First-principles data

tetragonal LiYS2 (I41/amd) by DSH => calculated minimum vertical band gap 3.524 eV
trigonal ScInPbCl6 (P312) by DSH => calculated minimum vertical band gap 5.111 eV
orthorhombic TiF4 (Fdd2) by r²SCAN0 => calculated minimum vertical band gap 7.867 eV
rhombohedral ordered Mg0.5Cd0.5O (R-3m) by M05-2X => calculated minimum vertical band gap 7.124 eV
NaAgCdGeSe4 (I-4), +1% uniaxial strain along [100], other dimensions held by DD-RSH-CAM => calculated minimum vertical band gap 2.309 eV
cubic CaSiO3 perovskite (Pm-3m), -1.5% biaxial strain in the (001) plane by HSE => calculated minimum vertical band gap 7.158 eV, E(ε) − E(0) 5.767 meV/atom, avg. in-plane stress (+ = tension) -6.656 GPa
BaPbCl4 (P4/mmm) by HSE => calculated minimum vertical band gap 4.781 eV
monoclinic C14H10P2 (P21/c) by r²SCAN+D3(BJ) => calculated minimum vertical band gap 2.364 eV
monoclinic PbCd3Se4 (Cm) by r²SCANh => calculated minimum vertical band gap 2.308 eV
BaBiCuSe3 (Cmcm), on the lattice of BaBiCuTe3 by HSE => calculated minimum vertical band gap 1.506 eV
triclinic C6H7IO3 (P1) by TPSSh => calculated minimum vertical band gap 5.047 eV
trigonal MgZn5Se6 (P3m1), fixed MgZn5S6 cell by evGW@r²SCAN => calculated minimum vertical band gap 3.835 eV
RbBrCl2 (R-3m), +1% biaxial strain in the (0001) plane by RS-DDH => calculated minimum vertical band gap 5.348 eV
monoclinic ordered PtSn0.5Ge0.5Se (P21), -4.5% biaxial strain in (001), no Poisson relaxation by HSE => calculated minimum vertical band gap 1.433 eV, E(ε) − E(0) 91.51 meV/atom, avg. in-plane stress (+ = tension) -18.56 GPa
rhombohedral RaSrSTe (R3m), fixed BaSrSTe cell by WC => calculated minimum vertical band gap 2.005 eV
hexagonal NaGeN (P63mc) by LDA => calculated minimum vertical band gap 1.971 eV
Hf2ZrSe6 (R-3) by GW (G0W0@HSE06) => calculated minimum vertical band gap 2.135 eV
HfN2O6F2 (P-3m1) by RS-DDH => calculated minimum vertical band gap 6.592 eV
rock-salt GaN (Fm-3m), [001] axis strained uniaxially by +2% by LDA => calculated minimum vertical band gap 2.997 eV [experiment: unstrained GaN (wurtzite, P63mc): band gap = 3.42 eV (300 K)]
tetragonal Al5As4Bi (I-4) by HLE16 => calculated minimum vertical band gap 1.559 eV
monoclinic ordered YAgSe1.5S0.5 (Cm) by r²SCAN => calculated minimum vertical band gap 2.190 eV
tetragonal Cs2ZnF4 (I4/mmm) by HSE => calculated minimum vertical band gap 7.699 eV, G_VRH 13.99 GPa, Hill-averaged Young's modulus 36.21 GPa, C11 54.18 GPa, C12 24.13 GPa, C13 17.99 GPa
Cs4TlBr5 (I4), +1% biaxial strain in the (001) plane, other dimensions held by DD-r²SCANH+SOC => calculated minimum vertical band gap 6.103 eV
Al2B3N5 (R3m), at 10 GPa by GW (G0W0@PBEsol) => calculated minimum vertical band gap 5.115 eV